DFT results

Q: What does r2SCAN give for rhombohedral Pd2RuY4 (#166)?
A: The absolute value of the nuclear quadrupole coupling constant of palladium is 51.0 MHz and the highest Pd NQR frequency is 15.3 MHz.

Task: estimate the r2SCAN result for trigonal Ni2ScLaAs2 (#164).
Answer: absolute value of the nuclear quadrupole coupling constant of scandium 0.891 MHz, highest Sc NQR frequency 0.191 MHz, zz component of the Ni electric-field-gradient tensor in its principal axis system 4.86 ×10²¹ V/m², asymmetry parameter of the electric field gradient at Ni 0.00, absolute value of the nuclear quadrupole coupling constant of nickel 19.0 MHz and highest Ni NQR frequency 9.51 MHz

Q: What does r²SCAN+U give for trigonal WCrLaO6 (#163)?
A: The absolute value of the nuclear quadrupole coupling constant of chromium is 0.068 MHz, the highest Cr NQR frequency is 0.034 MHz, the zz component of the W electric-field-gradient tensor in its principal axis system is 6.43 ×10²¹ V/m², the asymmetry parameter of the electric field gradient at W is 0.00, the zz component of the O electric-field-gradient tensor in its principal axis system is -1.86 ×10²¹ V/m² and the asymmetry parameter of the electric field gradient at O is 0.78.

Q: What does r2SCAN give for monoclinic TiLaO3Br (#12)?
A: The absolute value of the nuclear quadrupole coupling constant of titanium is 36.3 MHz, the highest Ti NQR frequency is 7.73 MHz, the zz component of the Br electric-field-gradient tensor in its principal axis system is -3.49 ×10²¹ V/m², the asymmetry parameter of the electric field gradient at Br is 0.85, the absolute value of the nuclear quadrupole coupling constant of bromine is 26.1 MHz and the highest Br NQR frequency is 14.5 MHz.

Q: What does r2SCAN give for LiSrP3O9 (P-1)?
A: The absolute value of the nuclear quadrupole coupling constant of strontium is 55.9 MHz and the highest Sr NQR frequency is 9.27 MHz.

Q: What does r²SCAN+rVV10 give for monoclinic Mg2Cs2Te3 (#12)?
A: The absolute value of the nuclear quadrupole coupling constant of magnesium is 2.41 MHz and the highest Mg NQR frequency is 0.665 MHz.

Task: estimate the r2SCAN result for Mg6RuZn12 (R-3).
Answer: absolute value of the nuclear quadrupole coupling constant of ruthenium 53.2 MHz and highest Ru NQR frequency 15.9 MHz

Q: What does r²SCAN+U give for orthorhombic TaHfMn2O8 (#65)?
A: The absolute value of the nuclear quadrupole coupling constant of hafnium is 1109 MHz, the highest Hf NQR frequency is 221 MHz, the zz component of the Ta electric-field-gradient tensor in its principal axis system is -15.8 ×10²¹ V/m², the asymmetry parameter of the electric field gradient at Ta is 0.94, the absolute value of the nuclear quadrupole coupling constant of tantalum is 1208 MHz and the highest Ta NQR frequency is 234 MHz.